compound; space group; case; method; remark; result
CaBiO3; P2_1/c; -; r2SCAN shifted to the HSE06 gap; -; "calculated offset of the absorption onset above the band gap 0.67 eV; threshold energy for direct absorption of 10 per micrometer 2.30 eV; direct optical absorption coefficient α at λ = 589 nm 0.00 per μm; theoretical maximum power conversion efficiency of a 0.5 μm thick solar cell from direct absorption 11.1 %"
MgInMoF6; P-31c; -; r2SCAN+U; -; paramagnetic Curie–Weiss temperature -0.16 K
La2In3Bi3; Pmmm; -; r2SCAN+rVV10; -; worst-axis resistivity scaling figure of merit ρ0 × λ 26.8 ×10⁻¹⁶ Ω m²
HfCo3; R-3m; -; r2SCAN; -; calculated Eg 0.00 eV
Rb3AgMo2O8; P-3m1; -; r2SCAN; -; average electron effective mass 5.90 m₀
Mg2Fe12P7; Pm; -; r2SCAN; -; "N_3d(EF) of Fe in states/(eV·Fe atom) 0.57; N_3p(EF) of P in states/(eV·P atom) 0.12"
BiMgTeO6; P-31c; -; r2SCAN + SOC; The undoped crystal's own electrons and holes change the coefficient by 10 μV/K or more up to 10²¹ per cm³ at 300 K, up to 10²¹ at 600 K and up to 10²¹ at 900 K, and the second set's often at heavier doping and lower temperature too. Those values hang on the overlap, and on giving electrons and holes the same relaxation time. r2SCAN can close a real gap. HSE06 gives these bands no gap; "Seebeck coefficient along a at zero doping and T = 300 K -3 μV K⁻¹; Seebeck coefficient along a at zero doping and T = 600 K 4 μV K⁻¹; Seebeck coefficient along a at zero doping and T = 900 K 10 μV K⁻¹; Seebeck tensor component Scc at 300 K without doping 11 μV K⁻¹; Seebeck tensor component Scc at 600 K without doping 10 μV K⁻¹; Seebeck tensor component Scc at 900 K without doping 13 μV K⁻¹"
rock-salt ScS; Fm-3m; Cu substituting for Sc, 1 in 16; vdW-DF3-opt2; -; N(E) within ~0.4 eV of EF 0.515 states/eV per atom
CaInO6I; P312; -; B3LYP; -; "calculated direct band gap 4.317 eV; shear modulus (VRH average) 45.48 GPa; VRH Young's modulus 117.0 GPa; C11 210.7 GPa; C12 102.8 GPa; C13 44.40 GPa"
Pm3SmO6; R-3; -; r2SCAN; -; atomic volume 16.7 Å3/atom
EuIrSi3; I4mm; -; r2SCAN; -; "αa (300 K) 11.9 10⁻⁶/K; thermal expansion coefficient along the b axis at 300 K 11.9 10⁻⁶/K; coefficient of thermal expansion (CTE) in the c direction at 300 K 5.6 10⁻⁶/K"
ordered Mg0.75Cd0.25Te; P-4m2; cadmium vacancy; r2SCAN+rVV10 with HSE06 band edges; further charges may be stable; "unpaired-spin count for q = +2 0.00; unpaired-spin count for q = -1 1; unpaired-spin count for q = -2 0.00"